| Compound | Space group | Case | Theory | Remark | Result | expt. |
|---|---|---|---|---|---|---|
| hexagonal Er3NiAl3Ge2 | P-62m | - | r2SCAN meta-GGA | - | quadrupole coupling size (Al) 5.99 MHz; highest NQR line (Al) 1.78 MHz; field gradient Vzz (Ge) -9.77 ×10²¹ V/m²; field gradient's asymmetry (Ge) 0.00; quadrupole coupling size (Ge) 46.3 MHz; highest NQR line (Ge) 7.72 MHz | - |
| NdInOSe2 | P4/nmm | at 1.5 GPa | DFT (PBEsol) | - | density of states within about 0.2 eV of the Fermi level 1.284 states/eV per atom; spin polarisation near the Fermi level 91.44 %; largest spin moment on one atom 2.817 μB | - |
| B2 ZrRu | Pm-3m | - | revTPSS | - | energy of formation -0.6 eV/atom | formation enthalpy -150 kJ/mol, or -0.79 eV/atom (calorimetry) |
| monoclinic Rb2Pr2USe6 | C2/m | - | r²SCAN+rVV10 | - | sizes of spin moments without 4f moments (with spin-orbit coupling, U) 1.89 μB | - |
| tetragonal Ti2ZnIn | P4/mmm | gap: HSE06, wavelength: 248, period: 100, width: 30, height: 150 | PBEsol, with independent particles | - | film's refractive index n at 248 nm 2.40; film's extinction coefficient k at 248 nm 2.53 | - |
| Sr(OH)I | Pnma | - | r2SCAN meta-GGA | - | electron mass (along b) 0.28 m_e; electron mass (along a) 0.35 m_e; electron mass (along c) 0.37 m_e | - |
| trigonal Mg6Sn2Ge | P-3m1 | - | r2SCAN meta-GGA | - | energy of formation -0.3 eV/atom | - |
| P63/mmc AuSn(0001) on P-3m1 Er2O2Se(0001) | - | - | r²SCAN+rVV10 | - | shortest distance across 2.23 Å | - |
| tetragonal Cu2MgCl4 | P-42m | - | r2SCAN meta-GGA | - | lowest optical phonon at the zone centre (negative if imaginary) 41.46 cm⁻¹; mean electronic relative permittivity 3.318; long-wavelength refractive index (mean over directions) 1.821; birefringence (extraordinary less ordinary index) -0.042 | - |
| cubic ordered Mo0.75W0.25 | Fm-3m | - | DFT-LDA | - | lowest optical phonon at the zone centre (negative if imaginary) 175.3 cm⁻¹ | - |
| rhombohedral platinum(IV) sulfide | R-3m | - | r²SCAN+rVV10 | - | layer ionisation energy 6.68 eV; layer electron affinity 4.62 eV; layer thickness between outermost nuclei 2.49 Å; layer strain when freed -0.5 %; layer spacing in the crystal 5.33 Å; shortest contact between layers 3.38 Å | - |
| PoO2 | Fm-3m | Po vacancy, in the growth that favours it most | r²SCAN with HSE06 band edges | - | formation energy with Fermi level at valence band top (charge +4) 1.22 eV; formation energy with Fermi level at valence band top (charge +3) 1.89 eV; formation energy with Fermi level at valence band top (charge 0) 4.17 eV; formation energy with Fermi level at valence band top (charge -4) 7.24 eV | - |
| monoclinic Sr3HfO5 | C2 | - | r2SCAN meta-GGA | - | volume 16 Å³/atom | - |
| Hf2ZrGa3 | Cmmm | +1.5% biaxial strain in the (001) plane | HISS | - | computed band gap 0.0 eV | - |
| rhombohedral Pd5Ni | R32 | - | DFT (PBEsol) | - | net moment 0.4 μB/atom | - |
| Ruddlesden–Popper K2SrTa2O7 | - | neutral vacancy on the O sublattice (V_{O}) (site 1 of 3), 24-atom simulation cell | M06-SX | doubtful | net spin moment of the cell 0.500 μB; largest spin moment on one atom 0.030 μB | - |